Calculated properties

## HgAu2F8 (No. 124)
r2SCAN meta-GGA results
average phonon frequency of the Hg atoms: 91 cm^-1
average phonon frequency of the Au atoms: 144 cm^-1
average phonon frequency of the F atoms: 307 cm^-1

## Cu2ZnGeTe4 (No. 82)
r²SCAN+rVV10 results
average phonon frequency of the Cu atoms: 131 cm^-1
average phonon frequency of the Zn atoms: 142 cm^-1
average phonon frequency of the Ge atoms: 175 cm^-1
average phonon frequency of the Te atoms: 118 cm^-1

## cobalt triantimonide skutterudite
r2SCAN meta-GGA results
average phonon frequency of the Co atoms: 237 cm^-1
average phonon frequency of the Sb atoms: 136 cm^-1

## Ca2CuRuO6 (P21/c)
r2SCAN meta-GGA results
average phonon frequency: 328 cm^-1
Debye temperature from the mean lattice vibrational frequency: 630 K
maximum phonon gap width Δω_max: 20 cm^-1
zero-point energy correction: 61.1 meV per atom
specific isochoric heat capacity c_v at T = 298 K: 0.584 J/(g K)

## copper carbodiimide (No. 63)
r²SCAN+rVV10 results
average phonon frequency of the Cu atoms: 180 cm^-1
average phonon frequency of the C atoms: 838 cm^-1
average phonon frequency of the N atoms: 582 cm^-1

## RbCu3Se2 (No. 164)
r²SCAN+rVV10 results
average phonon frequency of the Rb atoms: 74 cm^-1
average phonon frequency of the Cu atoms: 136 cm^-1
average phonon frequency of the Se atoms: 150 cm^-1

## EuGa2Si2O8 (No. 147)
r2SCAN meta-GGA results
average phonon frequency: 440 cm^-1
Debye temperature from the mean lattice vibrational frequency: 844 K
maximum phonon gap width Δω_max: 198 cm^-1
zero-point energy correction: 81.8 meV per atom
specific isochoric heat capacity c_v at T = 298 K: 0.469 J/(g K)

## Ca2TiO4 (No. 62)
r2SCAN meta-GGA results
average phonon frequency of the Ca atoms: 224 cm^-1
average phonon frequency of the Ti atoms: 382 cm^-1
average phonon frequency of the O atoms: 411 cm^-1

## CaAuIn2 (No. 63)
r2SCAN meta-GGA results
average phonon frequency of the Ca atoms: 148 cm^-1
average phonon frequency of the Au atoms: 77 cm^-1
average phonon frequency of the In atoms: 105 cm^-1

## Sr2ScAlO5 (No. 36)
r2SCAN meta-GGA results
average phonon frequency of the Sr atoms: 147 cm^-1
average phonon frequency of the Sc atoms: 295 cm^-1
average phonon frequency of the Al atoms: 454 cm^-1
average phonon frequency of the O atoms: 414 cm^-1

## Sr2AuAs (No. 225)
r²SCAN+rVV10 results
average phonon frequency of the Sr atoms: 106 cm^-1
average phonon frequency of the Au atoms: 49 cm^-1
average phonon frequency of the As atoms: 114 cm^-1

## Cu6TaNbS8 (P-4m2)
r2SCAN meta-GGA results
average phonon frequency of the Cu atoms: 127 cm^-1
average phonon frequency of the Ta atoms: 165 cm^-1
average phonon frequency of the Nb atoms: 241 cm^-1
average phonon frequency of the S atoms: 271 cm^-1

## HgBeTe2 (Pmc21)
r²SCAN+rVV10 results
average phonon frequency of the Hg atoms: 64 cm^-1
average phonon frequency of the Be atoms: 404 cm^-1
average phonon frequency of the Te atoms: 113 cm^-1

## SrMnN2 (No. 14)
r2SCAN meta-GGA results
average phonon frequency of the Sr atoms: 124 cm^-1
average phonon frequency of the Mn atoms: 287 cm^-1
average phonon frequency of the N atoms: 431 cm^-1

## thallium(I) orthovanadate (No. 44)
r2SCAN meta-GGA results
average phonon frequency of the Tl atoms: 52 cm^-1
average phonon frequency of the V atoms: 402 cm^-1
average phonon frequency of the O atoms: 357 cm^-1

## SrNb4O6 (No. 123)
r2SCAN meta-GGA results
average phonon frequency: 316 cm^-1
Debye temperature from the mean lattice vibrational frequency: 606 K
maximum phonon gap width Δω_max: 66 cm^-1
zero-point energy correction: 58.8 meV per atom
specific isochoric heat capacity c_v at T = 298 K: 0.397 J/(g K)